* YIn2B3O9 (C2/c): HSE06 cell volume V 618.0 Å³, number of formula units Z 4
* RbKMn2F6 (I-42m): PET-OMat-S+D3(BJ) (machine-learned potential) (remark: not the ground state) cell volume V 309.2 Å³, number of formula units Z 2
* La6Bi2ON (Fm-3m): r2SCAN+rVV10 cell volume V 1042 Å³, number of atoms in the cell 40
* Cu4S3 (I41/amd): PBEsol cell volume V (28 atoms) 521.7 Å³, volume per atom 18.63 Å³